r²SCAN run on NpMn2Ge2 [I4/mmm] (remark: metallic, and in good metals electrons carry most of the heat) finished: bulk over shear modulus = 1.34, longitudinal sound speed = 4.29 km/s, transverse sound speed = 2.63 km/s, mean sound speed = 2.90 km/s, Debye temperature = 327 K, minimum lattice thermal conductivity = 0.76 W/(m K)